First-principles data

PBEsol+DMFT run on CrIr3 intermetallic (Pm-3m, no. 221) finished: largest lasting moment of a d shell in the paramagnet = 1.117 μB, largest instantaneous moment of a d shell = 2.322 μB, mass enhancement of the quasiparticles = 1.827
PBEsol+DMFT run on NiCo2Al3 intermetallic (I4/mmm, no. 139) finished: largest lasting moment of a d shell in the paramagnet = 0.304 μB, largest instantaneous moment of a d shell = 1.344 μB, mass enhancement of the quasiparticles = 1.467
PBEsol+DMFT run on MgRu2Al3 (P4/mmm) finished: largest lasting moment of a d shell in the paramagnet = 0.033 μB, largest instantaneous moment of a d shell = 1.365 μB, mass enhancement of the quasiparticles = 1.078
PBEsol+DMFT run on tetragonal SrRuO3 (I4/mcm, no. 140), (110) biaxial strain, ε = +1% finished: largest lasting moment of a d shell in the paramagnet = 1.221 μB, largest instantaneous moment of a d shell = 1.858 μB, mass enhancement of the quasiparticles = 2.631
PBEsol+DMFT run on D022 VAl3, point defect Fe_{V}, site fraction 1/9 finished: largest lasting moment of a d shell in the paramagnet = 1.403 μB, largest instantaneous moment of a d shell = 2.014 μB
PBEsol+DMFT run on MnAg7AuCu2 intermetallic (Cm, no. 8) finished: largest lasting moment of a d shell in the paramagnet = 3.832 μB, largest instantaneous moment of a d shell = 3.909 μB
PBEsol+DMFT run on Ru6PtPd intermetallic (Fm-3m, no. 225), using the Fe6PtPd cell parameters finished: largest lasting moment of a d shell in the paramagnet = 0.134 μB, largest instantaneous moment of a d shell = 1.557 μB, mass enhancement of the quasiparticles = 1.193
PBEsol+DMFT run on nickel antimonide Ni3Sb4 (C2/m, no. 12), under an applied pressure of 2.5 GPa finished: largest lasting moment of a d shell in the paramagnet = 0.051 μB, largest instantaneous moment of a d shell = 0.960 μB, mass enhancement of the quasiparticles = 1.172
PBEsol+DMFT run on ordered Mn2FeIn0.5Ga0.5 (Pmmm, no. 47) finished: largest lasting moment of a d shell in the paramagnet = 2.782 μB, largest instantaneous moment of a d shell = 3.143 μB
PBEsol+DMFT run on Cu3Au-type TiPt3, uniaxial strain ∥ [110]: -3% finished: largest lasting moment of a d shell in the paramagnet = 0.108 μB, largest instantaneous moment of a d shell = 1.555 μB, mass enhancement of the quasiparticles = 1.081
PBEsol+DMFT run on chromium gallium nitride Cr2GaN (R3m, no. 160) finished: largest lasting moment of a d shell in the paramagnet = 2.136 μB, largest instantaneous moment of a d shell = 2.780 μB
PBEsol+DMFT run on scandium titanium nitride Sc2TiN3 (P-3m1, no. 164), using the Sc2HfN3 cell parameters finished: largest lasting moment of a d shell in the paramagnet = 0.073 μB, largest instantaneous moment of a d shell = 1.372 μB, mass enhancement of the quasiparticles = 1.145
PBEsol+DMFT run on CaRhAl4Si2 (P4/mmm), on the lattice of SrRhAl4Si2 finished: largest lasting moment of a d shell in the paramagnet = 0.041 μB, largest instantaneous moment of a d shell = 1.071 μB, mass enhancement of the quasiparticles = 1.005
PBEsol+DMFT run on chromium iron telluride CrFe3Te4 (P-43m, no. 215), biaxially strained by -3% in the (001) plane, cell otherwise fixed finished: largest lasting moment of a d shell in the paramagnet = 1.843 μB, largest instantaneous moment of a d shell = 2.621 μB, mass enhancement of the quasiparticles = 4.170
PBEsol+DMFT run on Ti2VC3 (I4/mmm), N substituting for C (next to 5 Ti and 1 V), 6.67% N finished: largest lasting moment of a d shell in the paramagnet = 0.186 μB, largest instantaneous moment of a d shell = 1.732 μB
PBEsol+DMFT run on FePdNi intermetallic (Amm2, no. 38) finished: largest lasting moment of a d shell in the paramagnet = 2.661 μB, largest instantaneous moment of a d shell = 2.839 μB
PBEsol+DMFT run on nickel vanadium silicide NiV2Si2 (P4/mbm, no. 127) finished: largest lasting moment of a d shell in the paramagnet = 0.349 μB, largest instantaneous moment of a d shell = 1.916 μB, mass enhancement of the quasiparticles = 1.372
PBEsol+DMFT run on cesium copper fluoride Cs3CuF6 (P-1, no. 2), under an applied pressure of 4 GPa finished: largest lasting moment of a d shell in the paramagnet = 1.796 μB, largest instantaneous moment of a d shell = 1.844 μB
PBEsol+DMFT run on potassium manganese fluoride KMn2F7 (Cmmm, no. 65) finished: largest lasting moment of a d shell in the paramagnet = 3.924 μB, largest instantaneous moment of a d shell = 3.973 μB
PBEsol+DMFT run on Co4ZnGa3 intermetallic (R-3m, no. 166) finished: largest lasting moment of a d shell in the paramagnet = 0.124 μB, largest instantaneous moment of a d shell = 1.365 μB, mass enhancement of the quasiparticles = 1.465
PBEsol+DMFT run on MnAl12 intermetallic (Im-3, no. 204) finished: largest lasting moment of a d shell in the paramagnet = 0.209 μB, largest instantaneous moment of a d shell = 1.947 μB, mass enhancement of the quasiparticles = 1.086
PBEsol+DMFT run on TiTa7 intermetallic (P4/mmm, no. 123), uniaxial strain ∥ [001]: -1% finished: largest lasting moment of a d shell in the paramagnet = 0.292 μB, largest instantaneous moment of a d shell = 1.629 μB, mass enhancement of the quasiparticles = 1.052
PBEsol+DMFT run on manganese selenide MnSe2 (P63/mmc, no. 194), using the VSe2 cell parameters finished: largest lasting moment of a d shell in the paramagnet = 2.791 μB, largest instantaneous moment of a d shell = 3.139 μB
PBEsol+DMFT run on magnesium manganese telluride MgMn2Te4 (I41/amd, no. 141), neutral point defect Va_{Mn}, supercell of 28 atoms finished: largest lasting moment of a d shell in the paramagnet = 4.050 μB, largest instantaneous moment of a d shell = 4.142 μB
PBEsol+DMFT run on Ti3CrCN3 (R3m, no. 160), point defect Sn_{Ti} (site 1 of 3), Sn doping level: 8.33% finished: largest lasting moment of a d shell in the paramagnet = 2.077 μB, largest instantaneous moment of a d shell = 2.545 μB
PBEsol+DMFT run on WRu2Co intermetallic (P4/mmm, no. 123) finished: largest lasting moment of a d shell in the paramagnet = 0.202 μB, largest instantaneous moment of a d shell = 1.532 μB, mass enhancement of the quasiparticles = 1.284
PBEsol+DMFT run on Ta4FeP (P4/mcc) finished: largest lasting moment of a d shell in the paramagnet = 0.200 μB, largest instantaneous moment of a d shell = 1.731 μB, mass enhancement of the quasiparticles = 1.080
PBEsol+DMFT run on MnFe6Pt2Ni (P4mm) finished: largest lasting moment of a d shell in the paramagnet = 2.493 μB, largest instantaneous moment of a d shell = 2.755 μB
PBEsol+DMFT run on niobium vanadium selenide Nb2VSe4 (C2/m, no. 12), (010) slab, 5.2 Å thick layer (remark: not the ground state) finished: largest lasting moment of a d shell in the paramagnet = 2.796 μB, largest instantaneous moment of a d shell = 2.988 μB
PBEsol+DMFT run on MnPd4 intermetallic (P-1, no. 2), uniaxial strain ∥ [010]: +0.5% finished: largest lasting moment of a d shell in the paramagnet = 4.146 μB, largest instantaneous moment of a d shell = 4.217 μB
PBEsol+DMFT run on TaTiW3 intermetallic (I4mm, no. 107) finished: largest lasting moment of a d shell in the paramagnet = 0.099 μB, largest instantaneous moment of a d shell = 1.593 μB, mass enhancement of the quasiparticles = 1.032
PBEsol+DMFT run on MnFe2Ge3 (Cmmm) finished: largest lasting moment of a d shell in the paramagnet = 2.274 μB, largest instantaneous moment of a d shell = 2.766 μB